Computed values

With PBEsol+D3(BJ), we obtain for Ag3SO4F (P-43m) (at 8 GPa) a lowest optical phonon frequency at Γ (imaginary shown as negative) of -50.98 1/cm.